DFT results

## Cu₈InSn₃S₁₂ (copper indium tin sulfide) (P1, #1)
B3LYP results
computed energy band gap: 0.00 eV

## C₆H₅ClN₂ (P1̄, #2), at 2 GPa
rVV10 results
computed energy band gap: 2.30 eV